r2SCAN run on Pd4CuSn (C2/m) finished: L* (CIELAB colour) = 81, CIELAB a* = 1, yellowness (b*) = 6, chroma C* = 6
r2SCAN run on Mg in place of Ge or Si at the interface of Si0.5Ge0.5 on Si(001), 0.84×10¹⁴ per cm² (remark: the alloy is an ordered stand-in) finished: dopant segregation energy (interface minus Si bulk) = -0.50 eV, ΔE_seg (Si₀.₅Ge₀.₅ bulk → interface) = 0.08 eV
r2SCAN+rVV10 run on Ru (0001)/Ti-terminated tetragonal perovskite-type PbTiO₃ (100) finished: vertical distance across the interface = 2.08 angstrom
r2SCAN run on rhombohedral Y₂ScZrO₅N (R3m) finished: formation energy from the elements = -3.5 eV per atom
r2SCAN run on orthorhombic YPd₄Ge (Pmma) finished: reflectivity at 450 nm = 57 %, reflectivity at 550 nm = 56 %, reflectivity at 633 nm = 59 %, reflectivity at 650 nm = 59 %
vdW-DF2 run on hexagonal Mn₃Pb (P6₃/mmc) finished: magnetization M = 1.1 μB/atom
r2SCAN+rVV10 run on tetragonal Ni₂WSe₄ (I4̄2m) finished: Ni-projected ⟨ω_ph⟩ = 173 cm-1, W-projected ⟨ω_ph⟩ = 158 cm-1, Se-projected ⟨ω_ph⟩ = 160 cm-1
r2SCAN run on hexagonal LaAuSn (P6₃mc) finished: reflectivity at 450 nm = 51 %, reflectivity at 550 nm = 52 %, reflectivity at 633 nm = 63 %, reflectivity at 650 nm = 64 %
r2SCAN+U run on NiAl2O4 (Imma) finished: Al–O nearest-neighbor distance = 1.90 angstrom, Ni–O nearest-neighbor distance = 1.95 angstrom
PBEsol run on K2Li2HfSe4 (C2/m) (remark: doubtful) finished: ε(0) = 24
r2SCAN+U shifted to the HSE06 gap run on tetragonal NiRhTaO₆ (P4₂nm) finished: computed energy difference ΔE (absorption onset minus band gap) = 0.00 eV, direct absorption edge (α = 10 μm⁻¹) = 1.19 eV, α_dir(589 nm) = 46 per μm, maximum theoretical PV efficiency for a 0.5-micrometer-thick absorber (direct absorption only) = 33.5 %
r2SCAN run on (011̄2) rhombohedral Hf₃NbC₄ surface (R3̄m), terminated by half a layer of C over half a layer of Hf, half a layer of C and HfNb finished: outward displacement of the outermost C atoms relative to the slab centre = -0.23 angstrom
r2SCAN run on monoclinic La₃Pd₂Ge₄ (C2/m) finished: interband contribution to ε_2 at 0.5 eV = 40, interband contribution to ε_2 at 0.75 eV = 34, interband contribution to ε_2 at 1 eV = 28, interband contribution to ε_2 at 1.25 eV = 22, interband contribution to ε_2 at 1.5 eV = 18, interband contribution to ε_2 at 2 eV = 14
r2SCAN run on B2 MgPd finished: computed bandgap = 0.0 eV
vdW-DF-C09 run on tetragonal VMoNi₈ (P4/m), uniaxial [100] strain of -1.6% finished: DOS within ~0.2 eV of E_F = 1.192 states/eV per atom
HSE03 run on MoSiGe (P3212) finished: threshold energy for strong absorption (10 per micrometer) = 1.325 eV, reflectivity at 589 nm = 55.90 %, refractive index at 193 nm = 2.672, k at 193 nm = 3.712
r2SCAN+rVV10 run on monoclinic SmTbNBr₃ (C2/m) (remark: 4f levels left out) finished: formation energy relative to the convex hull = 5 meV/atom, density ρ = 5.97 g/cm^3
r2SCAN+rVV10 run on monoclinic Ni₃CoTe₈ (C2/m) finished: ħω_p = 3.58 eV, root-mean-square Fermi velocity = 5.06 ×10⁵ m/s, ρ_0λ product = 21.6 ×10⁻¹⁶ Ω m², lowest free-carrier plasma energy = 3.11 eV, maximum Drude plasma frequency = 3.96 eV, product of bulk resistivity and mean free path (ρ_0λ) along the optimal axis = 19.1 ×10⁻¹⁶ Ω m²
r2SCAN run on ZrRuAl (Cmcm) finished: incompressibility = 163 GPa
PBEsol run on skutterudite LaPt₄Ge₁₂, Ge_{Pt}×, 34 atoms per supercell finished: DOS within ~0.4 eV of E_F = 0.399 states/eV per atom
LAK run on fcc PdH finished: shear modulus (isotropic average) = 34.3 GPa, Young's modulus (isotropic average) = 95.6 GPa, polycrystalline Poisson's ratio ν = 0.394, elastic constant C11 = 168 GPa, elastic constant C12 = 141 GPa, elastic constant C13 = 141 GPa
r2SCAN+rVV10 and HSE06 run on triclinic Fe(C₃H₆O)₂(SCN)₂ (P1̄) finished: high-frequency dielectric constant = 2.80, ionic contribution to the dielectric constant = 1.11, n = 1.67, birefringence = 0.296, reflectance R (hν < E_g) = 0.064, electronic polarizability = 26.6 Å³ per formula unit
PBEsol+D3(BJ) run on Li8Al (I4/mmm) (remark: doubtful) finished: DOS within ~0.2 eV of E_F = 0.412 states/eV per atom
HSE06 run on TiVO3 (P1), Pt substituting for Ti (site 3 of 4), 1 in 8 (remark: not the ground state) finished: DOS within ~0.4 eV of E_F = 0.019 states/eV per atom, M_tot per cell = 18 Bohr magnetons, maximum spin magnetic moment on a single atom = 2.102 Bohr magnetons